Simulation summary

Within PET-OMat-S (machine-learned potential), tetragonal ordered ZnS0.4Te0.6 in I-4m2 is found to have a unit cell volume (20 atoms) of 510.7 Å³.